r²SCAN+rVV10 run on La8P3S5 (R-3m) (remark: metallic, and in good metals electrons carry most of the heat) finished: Pugh's ratio B/G = 1.77, v_l = 5.19 km/s, transverse sound velocity = 2.94 km/s, Debye velocity = 3.27 km/s, Debye temperature θ_D = 328 K, κ_L,min = 0.70 W/m·K
r2SCAN run on intermetallic Y3Zr2Zn3 (Immm, orthorhombic) (remark: metallic, and in good metals electrons carry most of the heat) finished: Pugh's ratio B/G = 1.72, v_l = 4.67 km/s, transverse sound velocity = 2.67 km/s, Debye velocity = 2.97 km/s, Debye temperature θ_D = 312 K, κ_L,min = 0.69 W/m·K
r2SCAN run on Y6GaP2S3 (C2/m, monoclinic) (remark: metallic, and in good metals electrons carry most of the heat) finished: Pugh's ratio B/G = 1.51, v_l = 5.83 km/s, transverse sound velocity = 3.46 km/s, Debye velocity = 3.83 km/s, Debye temperature θ_D = 403 K, κ_L,min = 0.89 W/m·K
r²SCAN+U run on iron monoxide (C2/m, monoclinic) finished: Pugh's ratio B/G = 2.84, v_l = 6.39 km/s, transverse sound velocity = 3.13 km/s, Debye velocity = 3.51 km/s, Debye temperature θ_D = 479 K, κ_L,min = 1.5 W/m·K [measured: FeO (rock salt, Fm-3m): longitudinal speed of sound 6.35 km/s (polycrystal), transverse speed of sound 3.06 km/s (polycrystal), Debye temperature 494 K (298 K, from elastic constants, nonstoichiometric Fe(1-x)O, velocity of sound)]
r2SCAN run on terbium manganese silicide (TbMn2Si2) (I4/mmm, tetragonal) (remark: metallic, and in good metals electrons carry most of the heat) finished: Pugh's ratio B/G = 1.14, v_l = 5.28 km/s, transverse sound velocity = 3.36 km/s, Debye velocity = 3.69 km/s, Debye temperature θ_D = 431 K, κ_L,min = 1.0 W/m·K
r²SCAN+rVV10 run on MnAs4S7 (C2/m) finished: Pugh's ratio B/G = 1.54, v_l = 4.17 km/s, transverse sound velocity = 2.46 km/s, Debye velocity = 2.72 km/s, Debye temperature θ_D = 294 K, κ_L,min = 0.67 W/m·K
r2SCAN run on intermetallic Y12Fe6In (Im-3, cubic) (remark: metallic, and in good metals electrons carry most of the heat) finished: Pugh's ratio B/G = 1.88, v_l = 4.17 km/s, transverse sound velocity = 2.33 km/s, Debye velocity = 2.59 km/s, Debye temperature θ_D = 264 K, κ_L,min = 0.57 W/m·K
r2SCAN run on C3A (I4/mmm, tetragonal) finished: Pugh's ratio B/G = 1.89, v_l = 8.47 km/s, transverse sound velocity = 4.72 km/s, Debye velocity = 5.25 km/s, Debye temperature θ_D = 694 K, κ_L,min = 2.0 W/m·K
r2SCAN run on barium gold zinc germanide (Ba2Au3ZnGe4) (P-4m2, tetragonal) (remark: metallic, and in good metals electrons carry most of the heat) finished: Pugh's ratio B/G = 2.34, v_l = 3.54 km/s, transverse sound velocity = 1.85 km/s, Debye velocity = 2.07 km/s, Debye temperature θ_D = 218 K, κ_L,min = 0.51 W/m·K
r2SCAN run on calcium palladium sulfide (CaPd3S4) (Pm-3n, cubic) (remark: metallic, and in good metals electrons carry most of the heat) finished: Pugh's ratio B/G = 3.09, v_l = 5.27 km/s, transverse sound velocity = 2.51 km/s, Debye velocity = 2.82 km/s, Debye temperature θ_D = 317 K, κ_L,min = 0.82 W/m·K
r²SCAN+U run on CoSn(SO4)2 (P-1, triclinic) finished: Pugh's ratio B/G = 2.01, v_l = 5.03 km/s, transverse sound velocity = 2.75 km/s, Debye velocity = 3.07 km/s, Debye temperature θ_D = 388 K, κ_L,min = 1.1 W/m·K
r²SCAN+rVV10 run on Rb5AuO2Te (P4/mmm, tetragonal) finished: Pugh's ratio B/G = 2.20, v_l = 2.98 km/s, transverse sound velocity = 1.58 km/s, Debye velocity = 1.77 km/s, Debye temperature θ_D = 164 K, κ_L,min = 0.33 W/m·K
r2SCAN run on barium magnesium silicide (Ba2Mg3Si4) (C2/m, monoclinic) (remark: metallic, and in good metals electrons carry most of the heat) finished: Pugh's ratio B/G = 1.25, v_l = 5.61 km/s, transverse sound velocity = 3.48 km/s, Debye velocity = 3.84 km/s, Debye temperature θ_D = 395 K, κ_L,min = 0.83 W/m·K
r²SCAN+rVV10 run on C16H10Br12 (P-1, triclinic) finished: Pugh's ratio B/G = 1.78, v_l = 2.59 km/s, transverse sound velocity = 1.47 km/s, Debye velocity = 1.63 km/s, Debye temperature θ_D = 190 K, κ_L,min = 0.47 W/m·K
r2SCAN run on intermetallic LaYGa6 (P-6m2, hexagonal) (remark: metallic, and in good metals electrons carry most of the heat) finished: Pugh's ratio B/G = 1.65, v_l = 4.48 km/s, transverse sound velocity = 2.60 km/s, Debye velocity = 2.88 km/s, Debye temperature θ_D = 314 K, κ_L,min = 0.72 W/m·K
r2SCAN run on intermetallic YZr5In6 (Immm, orthorhombic) (remark: metallic, and in good metals electrons carry most of the heat) finished: Pugh's ratio B/G = 1.85, v_l = 4.54 km/s, transverse sound velocity = 2.55 km/s, Debye velocity = 2.83 km/s, Debye temperature θ_D = 298 K, κ_L,min = 0.67 W/m·K